DFT results

When tetragonal BiNb6Te [P4mm] is calculated with r2SCAN, the energy of formation is -0.1 eV per atom.
We ran r2SCAN+rVV10 on monoclinic YPSe3 [P2_1/c] and found that its energy of formation is -1.1 eV per atom.
When Pb5As3O9Cl [P63/m] is calculated with r2SCAN, the energy of formation is -1.4 eV per atom.
We ran r2SCAN on monoclinic Al2PtPd [P2_1] and found that its energy of formation is -1.0 eV per atom.
We ran r2SCAN on orthorhombic Sc3CAs [Cmcm] and found that its energy of formation is -1.1 eV per atom.
We ran r2SCAN+rVV10 on trigonal CoCr2VAs3 [P-3m1] and found that its energy of formation is -0.3 eV per atom.
When cubic molybdenum(VI) oxide (MoO3) [Pm-3m] is calculated with r2SCAN, the energy of formation is -2.0 eV per atom. Measurements on MoO3 (Pnma) find a formation enthalpy of -176.5 kcal/mol (291 K).
We ran r2SCAN+U on tetragonal PtMnO4 [I4_1md] and found that its energy of formation is -1.3 eV per atom.